Computed values

When Li substituting for Sr (Li_{Sr}) in SrBe3O4 in P-62c, no. 190 (defect formation energy minimized over growth conditions) is calculated with r2SCAN with HSE06 band edges (remark: further charges may be stable), the formation energy with Fermi level at valence band top (charge +1) is 2.64 eV, the formation energy with Fermi level at valence band top (charge 0) is 2.20 eV and the formation energy with Fermi level at valence band top (charge -1) is 3.82 eV.
When an In antisite on the Zn site (In_{Zn}) in ZnInGaO4 in R3m, no. 160 (defect formation energy minimized over growth conditions) is calculated with r2SCAN with HSE06 band edges (remark: further charges may be stable), the formation energy with Fermi level at valence band top (charge +1) is -2.68 eV.
When Li on Cd's site in Cu2CdGeSe2S2 in Fmm2 (in the growth that favours it most) is calculated with r2SCAN with HSE06 band edges, the formation energy with Fermi level at valence band top (charge 0) is 0.65 eV and the formation energy with Fermi level at valence band top (charge -1) is 0.70 eV.
We ran r2SCAN with HSE06 band edges on a Nb antisite on the Sr site (Nb_{Sr}) in SrNb2O6 in P21/c, no. 14 (defect formation energy minimized over growth conditions) (remark: further charges may be stable) and found that its formation energy with Fermi level at valence band top (charge +2) is -5.41 eV.
We ran r2SCAN+rVV10 with HSE06 band edges on Sm on Ba's site in Ba4TiSb4 in P42/nmc (in the growth that favours it most) and found that its formation energy with Fermi level at valence band top (charge +1) is 0.32 eV, its formation energy with Fermi level at valence band top (charge 0) is 1.12 eV and its formation energy with Fermi level at valence band top (charge -1) is 2.32 eV.
When Mg substituting for Cu (Mg_{Cu}) in BaCuSF in P4/nmm, no. 129 (defect formation energy minimized over growth conditions) is calculated with r2SCAN with HSE06 band edges, the formation energy with Fermi level at valence band top (charge +1) is 0.47 eV and the formation energy with Fermi level at valence band top (charge -1) is 5.55 eV.
When Sn substituting for Bi (Sn_{Bi}) in Ba5Bi2O10 in Cc, no. 9 (4a position, fractional coordinates 0.02, 0.35, 0.7, equilibrated with the crystal's decomposition phases) is calculated with r2SCAN with HSE06 band edges (remark: further charges may be stable), the formation energy with Fermi level at valence band top (charge -1) is 2.19 eV.
When the Se self-interstitial (Se_{i}) in guanajuatite (Bi2Se3) (defect formation energy minimized over growth conditions) is calculated with r2SCAN+rVV10 with HSE06 band edges (remark: further charges may be stable), the formation energy with Fermi level at valence band top (charge -2) is 3.62 eV.
When Mg on Cd's site in Mg2CdO3 in P-3m1 (in the growth that favours it most) is calculated with r2SCAN with HSE06 band edges, the formation energy with Fermi level at valence band top (charge 0) is 0.09 eV.
When Cl substituting for O (Cl_{O}) in RbOH·H2O in Cmc21, no. 36 (lattice site 4a (0 0.16 0.49), growth environment most favourable for its incorporation) is calculated with r2SCAN with HSE06 band edges, the formation energy with Fermi level at valence band top (charge +1) is -2.21 eV and the formation energy with Fermi level at valence band top (charge -1) is 5.87 eV.
When C substituting for P (C_{P}) in CaGa2P2 in P63/mmc, no. 194 (defect formation energy minimized over growth conditions) is calculated with r2SCAN with HSE06 band edges, the formation energy with Fermi level at valence band top (charge 0) is 1.31 eV and the formation energy with Fermi level at valence band top (charge -1) is 1.32 eV.
We ran r2SCAN with HSE06 band edges on a vacancy on the O sublattice (V_{O}) in SrSnO3 in Cmcm, no. 63 (4c site at fractional coordinates (0, 0.93, 0.25), growth optimized for forming this defect) and found that its formation energy with Fermi level at valence band top (charge +2) is -3.91 eV, its formation energy with Fermi level at valence band top (charge +1) is -1.16 eV, its formation energy with Fermi level at valence band top (charge 0) is 1.72 eV, its formation energy with Fermi level at valence band top (charge -1) is 5.91 eV and its formation energy with Fermi level at valence band top (charge -2) is 10.16 eV.
We ran r2SCAN+rVV10 with HSE06 band edges on a vacancy on the H sublattice (V_{H}) in C9H8O4S in P-1, no. 2 (Wyckoff position 2i (0.37, 0.62, 0.95), chemical potentials set by the decomposition products) (remark: further charges may be stable) and found that its formation energy with Fermi level at valence band top (charge -1) is 2.60 eV.
When O on As's site in Be2Si2AsP3 in C2 (in the growth that favours it most) is calculated with r2SCAN with HSE06 band edges, the formation energy with Fermi level at valence band top (charge +1) is 2.14 eV, the formation energy with Fermi level at valence band top (charge 0) is 3.48 eV and the formation energy with Fermi level at valence band top (charge -1) is 4.93 eV.
We ran r2SCAN with HSE06 band edges on Li substituting for Cd (Li_{Cd}) in CdGa4As4S in R3m, no. 160 (defect formation energy minimized over growth conditions) and found that its formation energy with Fermi level at valence band top (charge 0) is 0.76 eV and its formation energy with Fermi level at valence band top (charge -1) is 0.79 eV.
We ran r2SCAN with HSE06 band edges on a H interstitial (H_{i}) in CsLiSO4 in Pnma, no. 62 (defect formation energy minimized over growth conditions) (remark: The perfect crystal gains by a distortion that a defect or a carrier set off in another calculation, so it is probably unstable at 0 K, and these numbers are for the undistorted form) and found that its formation energy with Fermi level at valence band top (charge +1) is -1.98 eV, its formation energy with Fermi level at valence band top (charge 0) is 3.06 eV and its formation energy with Fermi level at valence band top (charge -1) is 7.06 eV.